First-principles data

Cs2NbI2Br4 (space group I4/mmm)
functional: r²SCAN+rVV10
50 K vibrational entropy: 119.7 J/(mol K)
100 K vibrational entropy: 236.7 J/(mol K)
200 K vibrational entropy: 378.9 J/(mol K)
298 K vibrational entropy: 465.3 J/(mol K)
600 K vibrational entropy: 620.1 J/(mol K)
1000 K vibrational entropy: 734.4 J/(mol K)

GaFeLa3S7 (space group P6_3, No. 173)
functional: r²SCAN
50 K vibrational entropy: 43 J/(mol K)
100 K vibrational entropy: 131 J/(mol K)
200 K vibrational entropy: 283 J/(mol K)
298 K vibrational entropy: 389 J/(mol K)
600 K vibrational entropy: 589 J/(mol K)
1000 K vibrational entropy: 740 J/(mol K)

ordered CdSe0.2S0.8 (space group R3m, No. 160)
functional: r²SCAN+rVV10
50 K vibrational entropy: 14.2 J/(mol K)
100 K vibrational entropy: 31.2 J/(mol K)
200 K vibrational entropy: 57.6 J/(mol K)
298 K vibrational entropy: 75.6 J/(mol K)
600 K vibrational entropy: 109.2 J/(mol K)
1000 K vibrational entropy: 134.4 J/(mol K)

LaScS3 (space group Pnma)
functional: r²SCAN
50 K vibrational entropy: 12.5 J/(mol K)
100 K vibrational entropy: 44.5 J/(mol K)
200 K vibrational entropy: 105.0 J/(mol K)
298 K vibrational entropy: 148.5 J/(mol K)
600 K vibrational entropy: 231.5 J/(mol K)
1000 K vibrational entropy: 294.5 J/(mol K)

PtO2N2 (space group R-3m, No. 166)
functional: r²SCAN+rVV10
50 K vibrational entropy: 14.0 J/(mol K)
100 K vibrational entropy: 41.0 J/(mol K)
200 K vibrational entropy: 84.5 J/(mol K)
298 K vibrational entropy: 118.0 J/(mol K)
600 K vibrational entropy: 189.5 J/(mol K)
1000 K vibrational entropy: 247.5 J/(mol K)

CdPo (space group F-43m)
functional: r²SCAN+rVV10
50 K vibrational entropy: 28.8 J/(mol K)
100 K vibrational entropy: 55.0 J/(mol K)
200 K vibrational entropy: 86.8 J/(mol K)
298 K vibrational entropy: 106.2 J/(mol K)
600 K vibrational entropy: 140.8 J/(mol K)
1000 K vibrational entropy: 166.2 J/(mol K)

Cu2MgP2O8 (space group P1, No. 1)
functional: r²SCAN
50 K vibrational entropy: 12 J/(mol K)
100 K vibrational entropy: 48 J/(mol K)
200 K vibrational entropy: 133 J/(mol K)
298 K vibrational entropy: 209 J/(mol K)
600 K vibrational entropy: 385 J/(mol K)
1000 K vibrational entropy: 537 J/(mol K)

RhLiS4 (space group P2_1/c, No. 14)
functional: r²SCAN
50 K vibrational entropy: 5.4 J/(mol K)
100 K vibrational entropy: 27.6 J/(mol K)
200 K vibrational entropy: 84.0 J/(mol K)
298 K vibrational entropy: 131.4 J/(mol K)
600 K vibrational entropy: 226.8 J/(mol K)
1000 K vibrational entropy: 301.2 J/(mol K)

cadmium tetraphosphide (CdP4) (space group P2_1/c, No. 14)
functional: r²SCAN
50 K vibrational entropy: 19.5 J/(mol K)
100 K vibrational entropy: 48.0 J/(mol K)
200 K vibrational entropy: 100.0 J/(mol K)
298 K vibrational entropy: 140.0 J/(mol K)
600 K vibrational entropy: 220.0 J/(mol K)
1000 K vibrational entropy: 282.0 J/(mol K)

In2BaP2 (space group P2_1/m, No. 11)
functional: r²SCAN+rVV10
50 K vibrational entropy: 27.5 J/(mol K)
100 K vibrational entropy: 71.5 J/(mol K)
200 K vibrational entropy: 138.5 J/(mol K)
298 K vibrational entropy: 184.0 J/(mol K)
600 K vibrational entropy: 268.5 J/(mol K)
1000 K vibrational entropy: 331.5 J/(mol K)

ScFeBa2O5 (space group P2_1/m, No. 11)
functional: r²SCAN+U
50 K vibrational entropy: 19.8 J/(mol K)
100 K vibrational entropy: 67.5 J/(mol K)
200 K vibrational entropy: 156.6 J/(mol K)
298 K vibrational entropy: 225.9 J/(mol K)
600 K vibrational entropy: 367.2 J/(mol K)
1000 K vibrational entropy: 477.9 J/(mol K)

Ba3SiS5 (space group Pnma)
functional: r²SCAN+rVV10
50 K vibrational entropy: 41.4 J/(mol K)
100 K vibrational entropy: 115.2 J/(mol K)
200 K vibrational entropy: 228.6 J/(mol K)
298 K vibrational entropy: 306.9 J/(mol K)
600 K vibrational entropy: 455.4 J/(mol K)
1000 K vibrational entropy: 567.9 J/(mol K)

lithium aluminum chloride (LiAlCl4) (space group P2_1/c, No. 14)
functional: r²SCAN
50 K vibrational entropy: 31.2 J/(mol K)
100 K vibrational entropy: 78.6 J/(mol K)
200 K vibrational entropy: 150.6 J/(mol K)
298 K vibrational entropy: 201.6 J/(mol K)
600 K vibrational entropy: 300.0 J/(mol K)
1000 K vibrational entropy: 375.0 J/(mol K)

RbNF6 (space group R-3, No. 148)
functional: r²SCAN
50 K vibrational entropy: 40.0 J/(mol K)
100 K vibrational entropy: 85.6 J/(mol K)
200 K vibrational entropy: 158.4 J/(mol K)
298 K vibrational entropy: 216.0 J/(mol K)
600 K vibrational entropy: 338.4 J/(mol K)
1000 K vibrational entropy: 436.0 J/(mol K)

Fe2P-type dinickel phosphide (Ni2P)
functional: r²SCAN
50 K vibrational entropy: 6.9 J/(mol K)
100 K vibrational entropy: 24.9 J/(mol K)
200 K vibrational entropy: 59.1 J/(mol K)
298 K vibrational entropy: 84.3 J/(mol K)
600 K vibrational entropy: 133.5 J/(mol K)
1000 K vibrational entropy: 171.3 J/(mol K)
experiment: standard entropy 77.4 J/(mol K) (298 K)

Cr2SrF6 (space group C2/m, No. 12)
functional: r²SCAN+U
50 K vibrational entropy: 28.8 J/(mol K)
100 K vibrational entropy: 82.8 J/(mol K)
200 K vibrational entropy: 180.9 J/(mol K)
298 K vibrational entropy: 254.7 J/(mol K)
600 K vibrational entropy: 400.5 J/(mol K)
1000 K vibrational entropy: 512.1 J/(mol K)

CuCaAs (space group P6_3/mmc, No. 194)
functional: r²SCAN
50 K vibrational entropy: 9.3 J/(mol K)
100 K vibrational entropy: 34.5 J/(mol K)
200 K vibrational entropy: 75.9 J/(mol K)
298 K vibrational entropy: 103.5 J/(mol K)
600 K vibrational entropy: 154.5 J/(mol K)
1000 K vibrational entropy: 192.3 J/(mol K)

ScAgSrSe2S (space group Cmcm, No. 63)
functional: r²SCAN
50 K vibrational entropy: 33.0 J/(mol K)
100 K vibrational entropy: 91.2 J/(mol K)
200 K vibrational entropy: 176.4 J/(mol K)
298 K vibrational entropy: 232.2 J/(mol K)
600 K vibrational entropy: 334.2 J/(mol K)
1000 K vibrational entropy: 409.8 J/(mol K)

IrRuO4 (space group Cmmm, No. 65)
functional: r²SCAN
50 K vibrational entropy: 3.0 J/(mol K)
100 K vibrational entropy: 16.2 J/(mol K)
200 K vibrational entropy: 52.2 J/(mol K)
298 K vibrational entropy: 87.6 J/(mol K)
600 K vibrational entropy: 172.8 J/(mol K)
1000 K vibrational entropy: 244.2 J/(mol K)

BiSiF7 (space group P2_1, No. 4)
functional: r²SCAN
50 K vibrational entropy: 20.7 J/(mol K)
100 K vibrational entropy: 62.1 J/(mol K)
200 K vibrational entropy: 141.3 J/(mol K)
298 K vibrational entropy: 205.2 J/(mol K)
600 K vibrational entropy: 342.0 J/(mol K)
1000 K vibrational entropy: 451.8 J/(mol K)

silver copper selenide (AgCuSe) (space group Cmcm, No. 63)
functional: r²SCAN
50 K vibrational entropy: 34.2 J/(mol K)
100 K vibrational entropy: 67.8 J/(mol K)
200 K vibrational entropy: 112.8 J/(mol K)
298 K vibrational entropy: 141.0 J/(mol K)
600 K vibrational entropy: 192.6 J/(mol K)
1000 K vibrational entropy: 230.4 J/(mol K)

h-ferrosoferric oxide (Fe3O4) (space group Cmcm, No. 63)
functional: r²SCAN+U
50 K vibrational entropy: 6.3 J/(mol K)
100 K vibrational entropy: 29.4 J/(mol K)
200 K vibrational entropy: 85.4 J/(mol K)
298 K vibrational entropy: 135.8 J/(mol K)
600 K vibrational entropy: 243.6 J/(mol K)
1000 K vibrational entropy: 329.0 J/(mol K)
experiment: Fe3O4 (magnetite, α, Fd-3m): standard entropy 146.4 J/(mol K) (298 K)

Sn2Pd2NbSc (space group Pmn2_1, No. 31)
functional: r²SCAN
50 K vibrational entropy: 17.4 J/(mol K)
100 K vibrational entropy: 64.8 J/(mol K)
200 K vibrational entropy: 146.4 J/(mol K)
298 K vibrational entropy: 201.0 J/(mol K)
600 K vibrational entropy: 303.0 J/(mol K)
1000 K vibrational entropy: 378.6 J/(mol K)

iron(III) sulfate fluoride (Fe(SO4)F) (space group C2/c, No. 15)
functional: r²SCAN+U
50 K vibrational entropy: 7.7 J/(mol K)
100 K vibrational entropy: 30.8 J/(mol K)
200 K vibrational entropy: 79.8 J/(mol K)
298 K vibrational entropy: 121.8 J/(mol K)
600 K vibrational entropy: 217.0 J/(mol K)
1000 K vibrational entropy: 298.2 J/(mol K)

Cd2SnSiAs4 (space group I-42m)
functional: r²SCAN+rVV10
50 K vibrational entropy: 47.2 J/(mol K)
100 K vibrational entropy: 115.2 J/(mol K)
200 K vibrational entropy: 220.8 J/(mol K)
298 K vibrational entropy: 292.8 J/(mol K)
600 K vibrational entropy: 427.2 J/(mol K)
1000 K vibrational entropy: 528.0 J/(mol K)

ZnMg2SeS2 (space group Cmc2_1, No. 36)
functional: r²SCAN
50 K vibrational entropy: 17.4 J/(mol K)
100 K vibrational entropy: 54.0 J/(mol K)
200 K vibrational entropy: 122.4 J/(mol K)
298 K vibrational entropy: 174.0 J/(mol K)
600 K vibrational entropy: 272.4 J/(mol K)
1000 K vibrational entropy: 348.0 J/(mol K)

CrAgP2Se6 (space group C2, No. 5)
functional: r²SCAN+rVV10
50 K vibrational entropy: 54 J/(mol K)
100 K vibrational entropy: 138 J/(mol K)
200 K vibrational entropy: 265 J/(mol K)
298 K vibrational entropy: 352 J/(mol K)
600 K vibrational entropy: 518 J/(mol K)
1000 K vibrational entropy: 643 J/(mol K)

ZrSrGe2O7 (space group C2, No. 5)
functional: r²SCAN
50 K vibrational entropy: 16 J/(mol K)
100 K vibrational entropy: 58 J/(mol K)
200 K vibrational entropy: 147 J/(mol K)
298 K vibrational entropy: 221 J/(mol K)
600 K vibrational entropy: 383 J/(mol K)
1000 K vibrational entropy: 515 J/(mol K)

CoN2F2 (space group P-3m1, No. 164)
functional: r²SCAN+rVV10
50 K vibrational entropy: 17.0 J/(mol K)
100 K vibrational entropy: 48.5 J/(mol K)
200 K vibrational entropy: 103.0 J/(mol K)
298 K vibrational entropy: 142.5 J/(mol K)
600 K vibrational entropy: 219.5 J/(mol K)
1000 K vibrational entropy: 278.5 J/(mol K)

CdKSb (space group P4/nmm, No. 129)
functional: r²SCAN+rVV10
50 K vibrational entropy: 25.5 J/(mol K)
100 K vibrational entropy: 62.4 J/(mol K)
200 K vibrational entropy: 109.8 J/(mol K)
298 K vibrational entropy: 138.6 J/(mol K)
600 K vibrational entropy: 190.5 J/(mol K)
1000 K vibrational entropy: 228.6 J/(mol K)

Sc2In4O9 (space group P-3c1)
functional: r²SCAN
50 K vibrational entropy: 15 J/(mol K)
100 K vibrational entropy: 64 J/(mol K)
200 K vibrational entropy: 184 J/(mol K)
298 K vibrational entropy: 291 J/(mol K)
600 K vibrational entropy: 520 J/(mol K)
1000 K vibrational entropy: 704 J/(mol K)

Ba2Se3 (space group C2/m, No. 12)
functional: r²SCAN+rVV10
50 K vibrational entropy: 46.5 J/(mol K)
100 K vibrational entropy: 107.0 J/(mol K)
200 K vibrational entropy: 185.0 J/(mol K)
298 K vibrational entropy: 233.0 J/(mol K)
600 K vibrational entropy: 319.5 J/(mol K)
1000 K vibrational entropy: 383.0 J/(mol K)